DFT results

compound; space group; method; result
Ta₃Fe₂₀B₆; Fm-3m, #225; r2SCAN meta-GGA; "DOS at the Fermi level (SOC included) 0.52 per eV per atom; cohesive energy including spin-orbit coupling 5.42 eV/atom"
Hf₂NbB₂; P4/mbm, #127; r2SCAN meta-GGA; "DOS at the Fermi level (SOC included) 0.73 per eV per atom; cohesive energy including spin-orbit coupling 6.73 eV/atom"
Co2ZnSn; P4/mmm; r2SCAN meta-GGA; DOS at the Fermi level (SOC included) 0.26 per eV per atom
Tl4Pu3ZrS8; R-3m; r2SCAN+rVV10; DOS at the Fermi level (SOC included) 0.46 per eV per atom
Ag₅Te₃; I4/mcm, #140; r2SCAN+rVV10; DOS at the Fermi level (SOC included) 0.18 per eV per atom
Hf₄Zn₂CN; P-3m1, #164; r2SCAN meta-GGA; "DOS at the Fermi level (SOC included) 0.45 per eV per atom; cohesive energy including spin-orbit coupling 5.75 eV/atom"
RhTh₄Te₂Se; P2/m, #10; r2SCAN+rVV10; DOS at the Fermi level (SOC included) 0.63 per eV per atom
BaPt3GeSb; Cmcm; r2SCAN meta-GGA; DOS at the Fermi level (SOC included) 0.37 per eV per atom
SnTaS₂; P-6m2, #187; r2SCAN meta-GGA; DOS at the Fermi level (SOC included) 0.31 per eV per atom
TiNiRhSn; I-4m2; r2SCAN meta-GGA; DOS at the Fermi level (SOC included) 0.19 per eV per atom
Mg₄Bi₂N; I4/mmm, #139; r2SCAN meta-GGA; DOS at the Fermi level (SOC included) 0.20 per eV per atom
ThBiSb; P4/nmm, #129; r2SCAN+rVV10; DOS at the Fermi level (SOC included) 0.30 per eV per atom